ScAlN2 (space group C2/m) by PBEsol => cell volume 236.8 Å³, number of formula units Z 6
Ca10Si3O24S3F2 (space group P-6) by r²SCAN => cell volume (42 atoms) 530.0 Å³
Al5InPSb5 (space group P3m1) by vdW-DF2 => cell volume (Z = 1) 378.1 Å³
orthorhombic SnS (space group Pnma) by r²SCAN => cell volume (8 atoms) 204.3 Å³, volume per atom 25.54 Å³